{"compound": "HgZn34PtTe36", "space_group": "Cm", "method": "r2SCAN+rVV10", "remark": "the magnetic order is undecided", "largest local moment [Bohr magnetons]": 0.62, "μ_0M [T]": 0.01}
{"compound": "Co3B2", "space_group": "Pnma", "method": "DFT-r2SCAN", "remark": "the magnetic order is undecided", "largest local moment [Bohr magnetons]": 1.47, "μ_0M [T]": 0.00, "abs((N_↑ − N_↓)/(N_↑ + N_↓)) at E_F [%]": 0.00, "ferromagnetic stabilization energy relative to the lowest competing magnetic order [meV per magnetic atom]": -5}
{"compound": "Sr2GaOsO6", "space_group": "R-3", "method": "DFT-HSE06", "largest local moment [Bohr magnetons]": 1.32, "μ_0M [T]": 0.15, "ferromagnetic stabilization energy relative to the lowest competing magnetic order [meV per magnetic atom]": -114.3}
{"compound": "TaCr2C2As", "space_group": "P63/mmc", "method": "DFT-r2SCAN", "largest local moment [Bohr magnetons]": 2.03, "μ_0M [T]": 0.69, "abs((N_↑ − N_↓)/(N_↑ + N_↓)) at E_F [%]": 52, "ferromagnetic stabilization energy relative to the lowest competing magnetic order [meV per magnetic atom]": 40}
{"compound": "YCoGe", "space_group": "Pnma", "method": "DFT-r2SCAN", "largest local moment [Bohr magnetons]": 1.35, "μ_0M [T]": 0.00, "abs((N_↑ − N_↓)/(N_↑ + N_↓)) at E_F [%]": 0.00, "ferromagnetic stabilization energy relative to the lowest competing magnetic order [meV per magnetic atom]": -67}
{"compound": "NiSn2O5", "space_group": "Pm", "method": "r2SCAN+U+rVV10", "largest local moment [Bohr magnetons]": 1.67, "μ_0M [T]": 0.00, "ferromagnetic stabilization energy relative to the lowest competing magnetic order [meV per magnetic atom]": -2}
{"compound": "TcCo2Pt", "space_group": "Cmcm", "method": "DFT-PBEsol", "remark": "the magnetic order is undecided", "largest local moment [Bohr magnetons]": 0.91, "μ_0M [T]": 0.00, "abs((N_↑ − N_↓)/(N_↑ + N_↓)) at E_F [%]": 0.00, "ferromagnetic stabilization energy relative to the lowest competing magnetic order [meV per magnetic atom]": -3}
{"compound": "Cu8Ga7RhO16", "space_group": "P1", "method": "DFT-r2SCAN", "remark": "the magnetic order is undecided", "largest local moment [Bohr magnetons]": 0.73, "μ_0M [T]": 0.06, "ferromagnetic stabilization energy relative to the lowest competing magnetic order [meV per magnetic atom]": -1}
{"compound": "Mn22RuB6", "space_group": "Cm", "method": "DFT-r2SCAN", "largest local moment [Bohr magnetons]": 3.62, "μ_0M [T]": 0.29, "abs((N_↑ − N_↓)/(N_↑ + N_↓)) at E_F [%]": 50}
{"compound": "AlCrF6", "space_group": "R-3", "method": "r2SCAN+U", "remark": "the magnetic order is undecided", "largest local moment [Bohr magnetons]": 2.41, "μ_0M [T]": 0.39, "ferromagnetic stabilization energy relative to the lowest competing magnetic order [meV per magnetic atom]": 0.0}
{"compound": "AlMo3N5", "space_group": "Cmcm", "method": "DFT-r2SCAN", "remark": "the magnetic order is undecided", "largest local moment [Bohr magnetons]": 0.91, "μ_0M [T]": 0.00, "abs((N_↑ − N_↓)/(N_↑ + N_↓)) at E_F [%]": 0.00, "ferromagnetic stabilization energy relative to the lowest competing magnetic order [meV per magnetic atom]": -3}
{"compound": "Ba3Sc2Cr2Si2O5", "space_group": "I4/mmm", "method": "SCAN", "remark": "the magnetic order is undecided", "largest local moment [Bohr magnetons]": 3.02, "μ_0M [T]": 0.28, "abs((N_↑ − N_↓)/(N_↑ + N_↓)) at E_F [%]": 100, "ferromagnetic stabilization energy relative to the lowest competing magnetic order [meV per magnetic atom]": 0.0}